Calculated properties

HSE06 run on beta-Ga2O3 in C2/m, C on O's site next to Cl on O's site finished: binding energy of the complex for C_O× + Cl_O• → (C_O-Cl_O)• (isolated defects minus complex) = 0.18 eV, binding energy of the complex for C_O′′ + Cl_O• → (C_O-Cl_O)′ (isolated defects minus complex) = 1.39 eV
HSE06 run on GaInO4Zn in P2/m, complex formed by a Zn antisite on the Ga site and a vacant Ga site, compositionally ordered alloy (remark: v_Ga(-2) can rearrange into a lower defect; v_Ga can rearrange into a lower defect) finished: binding energy of the complex for Zn_Ga′ + Va_Ga′′ → (Zn_Ga-Va_Ga)′′′ (isolated defects minus complex) = -0.45 eV